Formula & Symmetry & Functional & Remark & Result \\
\hline
PdCuSn4 & P4/mmm & MACE-MPA-0 (machine-learned potential) & - & cell volume (Z = 1) 141.4 Å³; volume per atom 23.57 Å³ \\
GaInPSb & C2/m & PET-OMat-S (machine-learned potential) & - & unit-cell volume 180.1 Å³; number of atoms in the cell 8 \\
benitoite-type KCaP$_{3}$O$_{9}$ & - & r2SCAN0 & - & cell volume V (28 atoms) 414.1 Å³; volume per atom 14.79 Å³ \\
monoclinic KB$_{5}$C & Pm & r2SCAN & - & unit cell volume (21 atoms) 209.8 Å³ \\
tetragonal strontium lanthanum gallate & I4mm & HSE06 & - & volume of the conventional unit cell (Z = 2) 185.2 Å³ \\
trigonal KLaH$_{2}$ & P$\bar{3}$m1 & PBEsol & - & volume of the conventional unit cell (4 atoms) 77.60 Å³; volume per atom 19.40 Å³ \\
tetragonal MnNi$_{5}$Al & P4/mmm & SevenNet-l3i5 (machine-learned potential) & not the ground state & volume of the unit cell (7 atoms) 83.78 Å³ \\
orthorhombic InGaAlSb$_{3}$ & Imm2 & PET-MAD-S 1.6+D3(BJ) (machine-learned potential) & - & conventional cell volume 366.7 Å³; number of formula units Z 2 \\
orthorhombic Co$_{5}$Ga$_{3}$ & Pbam & r2SCAN & - & cell volume 189.4 Å³; number of formula units Z 2; volume per atom 11.84 Å³ \\
cubic PbNi$_{3}$Ti$_{4}$O$_{12}$ & Im$\bar{3}$ & PBE+U & - & cell volume V (40 atoms) 428.0 Å³ \\
orthorhombic Na$_{4}$MgZnCl$_{4}$Br$_{4}$ & Immm & r2SCAN & - & unit cell volume 703.9 Å³; number of atoms in the cell 28; volume per atom 25.14 Å³ \\
orthorhombic La$_{3}$Ni & Pnma & r2SCAN+D4 & - & unit cell volume (16 atoms) 477.1 Å³ \\
Hf5Ru8In5 & Cmmm & r2SCAN & - & volume of the conventional unit cell 623.5 Å³; number of formula units Z 2 \\
rhombohedral SrMgSe$_{2}$ & R$\bar{3}$m & PBEsol & - & cell volume V (hexagonal axes) 296.7 Å³; number of formula units Z 3; volume per atom 24.72 Å³ \\
trigonal La$_{4}$Ge$_{2}$I$_{3}$ & P$\bar{3}$m1 & rev-vdW-DF2 & - & cell volume V 314.8 Å³; number of atoms in the cell 9; volume per atom 34.98 Å³ \\
tetragonal Cs$_{2}$AuBiI$_{6}$ & P4/mmm & PBEsol & - & cell volume (10 atoms) 429.2 Å³ \\
monoclinic Cd$_{3}$Sb$_{2}$S$_{4}$Br$_{4}$ & C2/m & r2SCAN+D4 & - & unit cell volume 696.0 Å³; number of formula units Z 2; volume per atom 26.77 Å³ \\
ZrWSn2S8 & C2/m & HSE06 & - & unit cell volume (24 atoms) 564.6 Å³; volume per atom 23.52 Å³ \\
orthorhombic TiRh$_{5}$ & Cmmm & MACE-MPA-0 (machine-learned potential) & - & unit cell volume (12 atoms) 170.9 Å³ \\
monoclinic LiVPO$_{5}$ & C2/m & PET-OMat-S+D3(BJ) (machine-learned potential) & - & cell volume 422.6 Å³; number of atoms in the cell 32 \\
trigonal HfZrMoS$_{6}$ & P312 & SCAN+rVV10 & - & volume of the conventional unit cell 184.5 Å³; number of formula units Z 1; volume per atom 20.50 Å³ \\
tetragonal HfPtPdAu & I$\bar{4}$m2 & PBEsol & - & cell volume V (8 atoms) 130.0 Å³ \\
La2Al2PbGe3 & P3m1 & SevenNet-0 (machine-learned potential) & - & cell volume 204.4 Å³; number of atoms in the cell 8 \\
Sr12As6N & R-3 & r2SCAN+rVV10 & - & unit cell volume (hexagonal axes, 57 atoms) 1916 Å³; volume per atom 33.61 Å³ \\